r²SCAN gives tetragonal Ti8Fe6IrRh intermetallic in I4/mmm (remark: doubtful) a unit cell volume (Z = 2) of 434.9 Å³.
EAM (force field) gives tetragonal AgPtPd2 intermetallic in P4/mmm a unit cell volume of 60.04 Å³, a number of atoms in the cell of 4 and a volume per atom of 15.01 Å³.
SCAN predicts that Sb in Im-3m has a unit cell volume (2 atoms) of 52.43 Å³.
r²SCAN gives ilmenite-type nickel titanate a unit cell volume (hexagonal axes, 30 atoms) of 300.0 Å³.
r²SCAN gives MgPb2SnSe4 in P2/m a unit cell volume of 213.9 Å³ and a number of formula units Z of 1.
DFT-LDA predicts that tetragonal Ca2SbH in P4/nmm has a unit cell volume (8 atoms) of 170.1 Å³ and a volume per atom of 21.26 Å³.
r²SCAN predicts that CaBi2Ta2O9 in Cmc21 has a unit cell volume of 749.3 Å³ and a number of atoms in the cell of 56.
optB88-vdW predicts that Nb2AgC in R-3m has a unit cell volume (hexagonal axes) of 183.4 Å³ and a number of formula units Z of 3.
r2SCAN+U gives orthorhombic CaFeO(AsO4) in P2_12_12_1 a unit cell volume (32 atoms) of 401.9 Å³ and a volume per atom of 12.56 Å³.
r²SCAN gives KLi2NbO4 in Ama2 a unit cell volume of 449.9 Å³ and a number of formula units Z of 4.
GGA-PBEsol predicts that tetragonal silver aluminum gallium selenide Ag2AlGaSe4 in I-4 has a unit cell volume of 387.0 Å³, a number of formula units Z of 2 and a volume per atom of 24.19 Å³.
r²SCAN predicts that monoclinic PrSbO4 in P2_1/c has a unit cell volume (Z = 4) of 325.0 Å³.
DFT-LDA predicts that monoclinic La2Zn2CdGa2 intermetallic in C2/m has a unit cell volume (Z = 2) of 296.1 Å³ and a volume per atom of 21.15 Å³.
SevenNet-0+D3(BJ) (machine-learned potential) predicts that trigonal ScAl3S4F4 in P3m1 has a unit cell volume of 249.8 Å³ and a number of atoms in the cell of 12.
PBE+D3(BJ) gives trigonal TaReS3Te in P3m1 a unit cell volume of 113.3 Å³ and a number of atoms in the cell of 6.
r²SCAN predicts that cubic rubidium thallium copper hydride RbTlCu2H4 in F-43m has a unit cell volume of 451.2 Å³, a number of formula units Z of 4 and a volume per atom of 14.10 Å³.
GGA-PBEsol predicts that iridium has a unit cell volume of 56.19 Å³ and a number of atoms in the cell of 4.
r2SCAN+rVV10 gives orthorhombic NiBi2 intermetallic in Pmma a unit cell volume of 142.5 Å³ and a number of formula units Z of 2.
r²SCAN predicts that AgPO4 in C2/c has a unit cell volume of 329.8 Å³ and a number of formula units Z of 4.
PET-MAD-S 1.6 (machine-learned potential) gives Ta3MoWC5 in Imm2 a unit cell volume (20 atoms) of 215.8 Å³.
PBE+D3(BJ) gives monoclinic NiSbTe4 in P2/m a unit cell volume of 155.4 Å³ and a number of atoms in the cell of 6.
DFT-LDA gives Na2SrGeS4 in I-42m a unit cell volume of 361.0 Å³, a number of atoms in the cell of 16 and a volume per atom of 22.56 Å³.
GGA-PBE predicts that cubic mercury silver oxide HgAgO in F-43m has a unit cell volume of 207.3 Å³ and a number of formula units Z of 4.
r2SCAN+U+rVV10 gives trigonal cesium thallium manganese bromide Cs3TlMn2Br8 in P-3m1 a unit cell volume (14 atoms) of 549.2 Å³.
r²SCAN predicts that MnF3 in Pm-3m has a unit cell volume (4 atoms) of 55.97 Å³.
r²SCAN gives Zn3Sb2As4 in P21 a unit cell volume of 904.3 Å³ and a number of formula units Z of 4.
GGA-PBEsol predicts that tetragonal Mn6AgNi intermetallic in P4/mmm (remark: doubtful) has a unit cell volume of 89.27 Å³ and a number of formula units Z of 1.
GGA-PBE predicts that rhombohedral indium aluminum oxide InAlO3 in R-3c has a unit cell volume (hexagonal axes, Z = 6) of 308.4 Å³ and a volume per atom of 10.28 Å³.
HSE predicts that orthorhombic barium lanthanum gallium oxide BaLaGa3O7 in Cmm2 has a unit cell volume (Z = 4) of 724.8 Å³.
r²SCAN predicts that rhombohedral copper zinc oxide Cu2Zn2O3 in R-3m has a unit cell volume (hexagonal axes, 84 atoms) of 1089 Å³.
r²SCAN gives orthorhombic magnesium zirconate in Imma a unit cell volume of 236.9 Å³ and a number of atoms in the cell of 20.
GGA-PBEsol predicts that monoclinic Na3Li2SbO5 in Cm has a unit cell volume of 267.2 Å³ and a number of formula units Z of 2.